Simulation summary

formula  symmetry  case  method  result
YAuSi  Pmmm  -  DFT (r2SCAN)  reflectance at 450 nm 41 %; reflectance at 550 nm 42 %; reflectance at 633 nm 44 %; reflectance at 650 nm 45 %
Fe5B2P  No. 140  -  DFT (PBEsol)  ħω_p (majority spin) 2.0 eV; majority-spin DOS at EF 0.25 per eV per atom; EPC constant λ (majority spin) 0.33; electron–phonon transport coupling constant λtr for majority-spin carriers 0.34; ħω_p (minority spin) 2.4 eV; density of states at the Fermi energy in the minority spin channel 0.60 per eV per atom
GdMgPt  P-62m  -  DFT (r2SCAN)  DOS at the Fermi level 0.61 per eV per atom
Pb7SnTe8  No. 225  Sn(3d5/2) photoemission peak  hybrid DFT (HSE06)  EB measured from E_VBM 483.07 eV
Lu0.5Sc0.5VO4  No. 141  random solid solution  hybrid DFT (HSE06)  calculated band gap Eg 4.30 eV
Ba2ZrO3  No. 71  -  DFT (r2SCAN)  real permittivity ε′ at 633 nm 4.0; imaginary dielectric function ε2(633 nm) 3.0
Sr13Y6F43  No. 146  -  DFT (r2SCAN)  conduction-band effective mass parallel to the ab plane 1.0 m₀; electron effective mass me* along the c direction 1.1 m₀
CsClF2  No. 166  -  DFT (r2SCAN)  mean atomic volume 21.9 Å3/atom
V3GeC  No. 63  -  DFT (r2SCAN)  electron-phonon coupling parameter λep 0.46; percentage of the electron-phonon coupling constant λ from the three lowest branches 22 %; superconducting Tc 1.2 K; superconducting critical temperature Tc (anisotropic calculation) 1.3 K; superconducting transition temperature from the McMillan formula 1.4 K; superconducting transition temperature from the Allen–Dynes formula 1.4 K
BiPt2Te2  No. 194  -  r2SCAN+rVV10  Te 5s PDOS per atom integrated over occupied states 1.9; occupied Te 5s band center relative to the Fermi level -11.76 eV; Te 5p PDOS per atom integrated over occupied states 4.1; occupied Te 5p band center relative to the Fermi level -3.60 eV
rutile GeO2  -  temperature: 300, bands: hse06, carriers: electrons, doping: 19  AMSET (r2SCAN's bands fitted to HSE06's, without spin-orbit coupling)  thermoelectric power from AMSET for 10¹⁹ electrons/cm³ at 300 K -117 μV K⁻¹; n-type PF_max at 300 K calculated with AMSET 4.6 μW/(cm K²); n-type PF_max at 300 K (AMSET, best axis) 5.3 μW/(cm K²); AMSET n-type PF_best/PF_worst at 300 K and the optimal doping for the best axis 1.2; maximum figure of merit zT under electron doping at 300 K using an assumed lattice thermal conductivity 0.13
Ba6WMo3O18  No. 146  -  hybrid DFT (HSE06)  calculated band gap Eg 4.44 eV